[PBEsol] MoAs2 (C2/m): E_f = -0.31 eV/atom
[vdW-DF3-opt1] MgHg2Zn3Te6 (P3m1): E_f = -0.34 eV/atom
[r2SCAN] CaTl2Se2O8 (R-3m): E_f = -1.32 eV/atom
[r2SCAN] Ti2ZrPb3O9 (P4/mmm): E_f = -2.60 eV/atom
[r2SCAN] YPt2Ge2 (P4/nmm): E_f = -0.93 eV/atom
[r2SCAN] nitratine (NaNO3) (R-3c): E_f = -1.00 eV/atom; vs experimental value: formation enthalpy = -0.9699 eV/atom (298 K)
[r2SCAN+rVV10] Hg2PCl (Pmma): E_f = -0.37 eV/atom
[r2SCAN] Sr2Au7Ga2 (C2/m): E_f = -0.49 eV/atom
[SevenNet-0 (machine-learned potential)] Co6NbTaSc4 (I4/mmm): E_f = -0.36 eV/atom
[LDA] Ge3C (P6_3mc): E_f = 0.57 eV/atom
[r2SCAN+rVV10] Bi3Ba4 (I-43d): E_f = -1.17 eV/atom
[r2SCAN] CuPd4Ba2Ge3 (P-4m2): E_f = -0.59 eV/atom
[vdW-DF2] Cu2Pd4CaSr3Ge6 (Cm) (remark: doubtful: it includes the strain energy of another functional's geometry): E_f = -0.51 eV/atom
[r2SCAN+U+rVV10] orthorhombic CrI2: E_f = -0.57 eV/atom; vs experimental value: formation enthalpy = -159 kJ/mol, or -0.549 eV/atom (orthorhombic)
[r2SCAN] FeVB3 (Cmcm): E_f = -0.57 eV/atom
[r2SCAN] ZrTi2N3 (Immm): E_f = -1.89 eV/atom